Simulation summary

Within r²SCAN, Ga2MgBa2 (space group C2/m) is found to have an energy above the convex hull of 39 meV per atom, an E_coh of 2.67 eV/atom, a DOS at the Fermi level of 0.67 per eV per atom, a γ_band of 7.90 mJ/(mol K²) and a density ρ of 4.59 g cm⁻³.
Within r²SCAN, Zr4Fe (space group I4/m) is found to have an energy above the convex hull of 85 meV per atom, an E_coh of 5.46 eV/atom, a DOS at the Fermi level of 1.13 per eV per atom, a γ_band of 13.30 mJ/(mol K²) and a density ρ of 6.81 g cm⁻³.